Computed values

Crystal; Space group; Functional; Remark; Result
LiIn₃Sb₂Te₂; P4̄m2; r²SCAN+rVV10; -; magnetic moment 0.00 μB/formula unit
VFe₃Ni₄; I4/mmm; DFT (r2SCAN); -; total spin moment 8.95 μB per formula unit
Fe₅Ni₃B₄; Amm2; DFT (PBEsol); another spin order may be lower; total spin moment 8.68 μB/formula unit
cubic potassium manganese fluoride; -; HSE06+D3; in its own antiferromagnetic order; net moment per formula unit 0.00 μB
CaNi₇Ge₁₂O₃₂; Cm; r²SCAN+U; the magnetic order is undecided; total magnetic moment per formula unit 2.00 μB
Lu2Cu3Al; P63/mmc; DFT (r2SCAN); -; magnetic moment per formula unit 0.00 μB
Heusler LuPd₂In; -; DFT (r2SCAN); -; net magnetic moment 0.00 μB/formula unit
Th2Os2I; P63/mmc; r²SCAN+rVV10; -; net moment 0.21 μB per formula unit
Fe₄CoNi₁₅; P4/mmm; DFT (r2SCAN); another spin order may be lower; magnetic moment 25.60 μB per formula unit
C15 TiCo₂; Fd3̄m; DFT (r2SCAN); -; magnetic moment 2.06 μB/formula unit
chalcopyrite copper gallium sulfide; I4̄2d; DFT (r2SCAN); -; net moment 0.00 μB/formula unit
Cu₄MnTe₄; I4̄2m; SCAN; -; net moment 3.57 μB/formula unit
Sc₂TeSe₂; Immm; r²SCAN+rVV10; -; magnetic moment 0.00 μB per formula unit
FeMn₃Al₄; P4/mmm; SCAN; -; total magnetic moment 8.06 μB/formula unit
Zr₃Te₂; I4/mmm; r²SCAN+D4; -; net magnetic moment 0.00 μB per formula unit
Ti4ZnIn3; P4/mmm; DFT (r2SCAN); -; magnetic moment per formula unit 0.00 μB
quaternary Heusler MnRhCoSn; F4̄3m; DFT (r2SCAN); -; net magnetic moment per formula unit 5.18 μB
LiAl₄Sb₄I; Pmn2₁; r²SCAN+rVV10; -; net magnetic moment per formula unit 0.00 μB
Cs₄PdTe₂; R3̄m; r²SCAN+rVV10; -; net magnetic moment per formula unit 0.00 μB
Pt₂CoGa; P2/m; DFT (r2SCAN); the magnetic order is undecided; net moment 2.25 μB per formula unit
MnS₂ (manganese disulfide); Pnnm; RPBE; -; total magnetic moment per formula unit 0.00 μB
YAl₃S₆; R3; r²SCANh; -; total magnetic moment 0.00 μB/formula unit
NaAlO₂ (sodium aluminate); Pnma; r²SCAN+rVV10; -; net moment 0.00 μB/formula unit
ScIn₂Se₄; R3̄m; vdW-DF-cx; -; net magnetic moment 0.00 μB/formula unit
cubic cesium zirconium iodide; -; DFT (r2SCAN); -; magnetic moment per formula unit 0.00 μB
Gd₃AuO₆; P1̄; DFT (r2SCAN); -; total magnetic moment 0.00 μB per formula unit
BaBe3O4; P-62c; DFT (r2SCAN); -; total spin moment 0.00 μB per formula unit
Ce₅Cu₂Th₂O₁₆; Fddd; r²SCAN+U; the magnetic order is undecided; magnetic moment 0.00 μB per formula unit
La₂GeTe₄; Cmcm; r²SCAN+rVV10; -; magnetic moment per formula unit 0.00 μB
MnBe₃; Pm3̄m; DFT (r2SCAN); -; total magnetic moment per formula unit 0.00 μB
KCa₆O₆(O₂); P1̄; DFT (r2SCAN); the magnetic order is undecided; magnetic moment 1.00 μB per formula unit
KLiBeH₄; Pnma; DFT (r2SCAN); -; total magnetic moment 0.00 μB/formula unit